r2SCAN+U+rVV10 gives K3Ag2MnCl9 (P-3m1) a Fermi-level DOS projected onto Ag 4d orbitals (per eV per Ag atom) of 0.77, a Fermi-level DOS projected onto Mn 3d orbitals (per eV per Mn atom) of 0.16 and a Fermi-level DOS projected onto Cl 3p orbitals (per eV per Cl atom) of 0.29.
DFT (PBEsol) predicts that stannite Cu₂HgGeS₄ (100) (No. 121) (t_film = 13.6 Å) has a surface energy per unit area of 0.7 J m⁻².